{"compound": "Ce1 Ru2 Si2", "space_group": "I4/mmm", "method": "PBE", "remark": "in its own antiferromagnetic order", "M_tot [μB per formula unit]": 0.00}
{"compound": "Na2MnGe2Se6", "space_group": "I4/mcm", "method": "vdW-DF2", "remark": "in its own antiferromagnetic order", "M_tot [μB per formula unit]": 0.00}
{"compound": "SmPdP", "space_group": "P63/mmc", "method": "r2SCAN", "remark": "4f moments left out", "M_tot [μB per formula unit]": 0.00}
{"compound": "Mn2 Mo4 O17 Tl1", "space_group": "P-3m1", "method": "r2SCAN", "remark": "another spin order may be lower", "M_tot [μB per formula unit]": 7.01}
{"compound": "As1 Rh1 Ti1", "space_group": "Pnma", "method": "r2SCAN", "M_tot [μB per formula unit]": 0.00}
{"compound": "Co5 Hg1 O42 Si12 Sr12", "space_group": "P1", "method": "r²SCAN+U", "remark": "the magnetic order is undecided", "M_tot [μB per formula unit]": 3.00}
{"compound": "Ba2GePoO6", "space_group": "Fm-3m", "method": "HSE06", "M_tot [μB per formula unit]": 0.00}
{"compound": "Co1 Ge1 U1", "space_group": "Pnma", "method": "r2SCAN", "remark": "doubtful", "M_tot [μB per formula unit]": 1.40}
{"compound": "O4 Ti1 V1", "space_group": "P-42_1m", "method": "revPBE", "remark": "other calculations of this phase find no net moment", "M_tot [μB per formula unit]": 1.00}
{"compound": "Cl2 N2 Nb1 Ta1", "space_group": "Pmm2", "method": "r2SCAN", "M_tot [μB per formula unit]": 0.00}
{"compound": "Co5 Cu7", "space_group": "Cmmm", "method": "HSE06", "remark": "another spin order may be lower", "M_tot [μB per formula unit]": 9.87}
{"compound": "Be7 Cd24 O32 Pb1", "space_group": "Cm", "method": "HSE06", "M_tot [μB per formula unit]": 0.00}
{"compound": "CsRhS2", "space_group": "R-3m", "method": "r2SCAN", "M_tot [μB per formula unit]": 0.00}
{"compound": "O12 Si5 Ti1", "space_group": "C2", "method": "r2SCAN", "M_tot [μB per formula unit]": 0.00}
{"compound": "As2 Cd1 Cu1 La1", "space_group": "P3m1", "method": "r²SCAN+rVV10", "M_tot [μB per formula unit]": 0.00}
{"compound": "RhPb2", "space_group": "I4/mcm", "method": "r²SCAN+rVV10", "M_tot [μB per formula unit]": 0.00}